DFT results

N (C2/m)
functional: PBEsol+D3(BJ)
remark: doubtful
hole eff. mass (directional harmonic avg.): 4.832 mₑ

Rb5NaC2O6F2 (Pm)
functional: HISS+SOC
remark: doubtful
hole eff. mass (directional harmonic avg.): 6.470 mₑ

InGaS3 (Cmc21), +1% uniaxial strain along [001]
functional: r2SCAN+D3(BJ)
hole eff. mass (directional harmonic avg.): 0.804 mₑ
energy relative to the unstrained structure: 0.798 meV atom⁻¹
uniaxial stress (tension positive): 1.200 GPa

C5H11NO2 (P21/c)
functional: r2SCAN+D3(BJ)-ATM
remark: doubtful
hole eff. mass (directional harmonic avg.): 5.442 mₑ

Ba2In2O5 (Ima2), +2% uniaxial strain along [010]
functional: TASK
remark: doubtful
hole eff. mass (directional harmonic avg.): 0.779 mₑ

Ba2CuO2F (R-3m)
functional: r²SCAN
remark: doubtful
hole eff. mass (directional harmonic avg.): 5.791 mₑ

RbF (Fm-3m), on the lattice of CsF
functional: LDA (VWN)
remark: doubtful
hole eff. mass (directional harmonic avg.): 3.086 mₑ

K5AgO2Po (P4/mmm)
functional: AK13
remark: doubtful
hole eff. mass (directional harmonic avg.): 3.487 mₑ